Calculated properties

Formula & Symmetry & Theory & Result \\
\hline
AsHMg$_{2}$ & P2$_{1}$/m & r²SCAN & electron effective mass along b 0.34 m_e; effective mass of electrons at an angle of 14° to the crystallographic c axis 0.35 m_e; electron mass in a direction 14° away from the perpendicular to the b–c plane 0.70 m_e \\
AlH$_{5}$Ra & Pna2$_{1}$ & r²SCAN & electron effective mass along b 0.52 m_e; effective electron mass in the c direction 0.73 m_e; electron effective mass along a 0.74 m_e \\
CaF$_{4}$Fe & C2/c & r2SCAN+U & effective mass of electrons at an angle of 8° to the crystallographic c axis 4.2 m_e; electron mass in a direction 8° away from the perpendicular to the b–c plane 7.6 m_e; electron effective mass along b 10 m_e \\
barium chloroarsenate apatite & - & r²SCAN & effective mass of electrons in the (001) plane 0.45 m_e; effective electron mass in the c direction 0.51 m_e \\